DFT results

| Crystal | Symmetry | Method | Remark | Result |
|---|---|---|---|---|
| LiCoF4 | No. 14 | r2SCAN | - | density 3.69 g/cm³; energy above competing phases -21 meV/atom; cohesive energy 4.17 eV/atom |
| RbKMg2F6 | Fm-3m | PBE+D4 | doubtful | hole mass (harmonic mean over directions) 2.670 m_e |